DFT results

Formula, Symmetry, Theory, Distance to the convex hull [meV per atom], Crystal density [g/cm^3]
triclinic Ni9CuO10, "P-1, #2", r2SCAN+U, 26, 6.80